DFT results

- cubic SrSnO3 (Pm-3m): DFT (PBE) unit-cell volume 69.62 Å³, number of formula units Z 1, volume per atom 13.92 Å³
- MgAlPO5 (P21/c): DFT (PBEsol) conventional cell volume (Z = 4) 399.9 Å³
- SrLa2MnO6 (Cc): r²SCAN+U cell volume V (40 atoms) 585.2 Å³
- NaGaS₂ (P3̄m1): PET-MAD-S 1.6 (machine-learned potential) volume of the conventional unit cell 74.66 Å³, number of formula units Z 1
- CoNi₄Ru₂Ge₄ (P3m1): PET-OMat-S (machine-learned potential) unit-cell volume (11 atoms) 145.0 Å³, volume per atom 13.18 Å³
- GaP (Pa3̄): PET-MAD-S 1.6 (machine-learned potential) unit-cell volume (16 atoms) 300.2 Å³
- KNaSb₂O₆ (R3): RPBE cell volume (hexagonal axes) 495.4 Å³, number of atoms in the cell 30
- HfSnSe₄ (P3̄m1): CHGNet 0.3.0+D3(BJ) (machine-learned potential) cell volume V 146.0 Å³, number of atoms in the cell 6
- Fe4Ni (C2/m): DFT (PBEsol) unit cell volume (Z = 2) 103.1 Å³
- Ti₃InN (Pm3̄m): DFT (PBEsol) volume of the conventional unit cell 71.51 Å³, number of formula units Z 1
- GaAlSb₂ (P4̄m2): PBEsol+D3(BJ) cell volume 111.8 Å³, number of formula units Z 1, volume per atom 27.94 Å³
- Ca₂Rh₃Ni (R3̄m): r²SCAN+rVV10 conventional cell volume (hexagonal axes, 18 atoms) 300.7 Å³
- Ca4HF7 (Pm): r2SCAN meta-GGA unit cell volume 148.0 Å³, number of formula units Z 1
- Mn7W2N9 (P21): r2SCAN meta-GGA cell volume 449.3 Å³, number of formula units Z 2
- AuCu3-type YSn₃: r2SCAN meta-GGA unit cell volume 103.5 Å³, number of atoms in the cell 4, volume per atom 25.89 Å³
- GdBN₂ (R3̄c): r2SCAN meta-GGA volume of the conventional unit cell (hexagonal axes, Z = 18) 826.6 Å³
- NaScMnCl6 (P312): DFT (PBEsol) volume of the conventional unit cell (9 atoms) 217.1 Å³
- rokühnite (H₄FeO₂Cl₂): SevenNet-l3i5 (machine-learned potential) unit-cell volume 238.7 Å³, number of formula units Z 2, volume per atom 13.26 Å³
- Eu₃Ni₇BC (P6₃/mmc): PBE+U cell volume V (24 atoms) 339.4 Å³
- NbVS4Br4 (C2): r²SCAN+rVV10 unit-cell volume 471.0 Å³, number of atoms in the cell 20
- Cd₃Sn (Pm3̄m): HISS volume of the conventional unit cell (4 atoms) 93.63 Å³, volume per atom 23.41 Å³
- Ge₂Se₃S (P1): DFT (PBEsol) cell volume 504.9 Å³, number of atoms in the cell 18
- Tb2RhSi3 (P6/mmm): r2SCAN meta-GGA unit cell volume (Z = 2) 230.5 Å³
- CaLaPrZn (I4/mmm): BEEF-vdW unit-cell volume 543.1 Å³, number of atoms in the cell 16, volume per atom 33.94 Å³
- YCdSn₃P₅ (R3m): r2SCAN meta-GGA unit cell volume (hexagonal axes) 644.4 Å³, number of atoms in the cell 30
- In₄SbBi₃ (P4̄3m): r2SCAN meta-GGA volume of the unit cell (Z = 1) 301.6 Å³, volume per atom 37.71 Å³
- LiLuZnWO₆ (R3): HSE06 hybrid DFT volume of the unit cell (hexagonal axes, 30 atoms) 344.4 Å³, volume per atom 11.48 Å³
- ZrO2 (P3121): AM05+U conventional cell volume (9 atoms) 226.6 Å³
- Fe₄Pt (I4/m): MACE-MPA-0 (machine-learned potential) volume of the unit cell 128.4 Å³, number of formula units Z 2
- Ta₃RuVN₅ (P3m1): r2SCAN meta-GGA unit cell volume 103.2 Å³, number of atoms in the cell 10
- Ba₂SI₂ (Ibam): MACE-MPA-0+D3(BJ) (machine-learned potential) volume of the conventional unit cell (Z = 4) 869.1 Å³
- ZrPtCuAl (F4̄3m): r2SCAN meta-GGA volume of the unit cell 254.4 Å³, number of atoms in the cell 16